Computed values

DFT-PBE predicts that K2Ni(OH)6 (space group R-3) has a crystal density of 2.63 g/cm3, a formation energy with respect to competing phases of 32 meV/atom and an E_coh per atom of 3.70 eV per atom.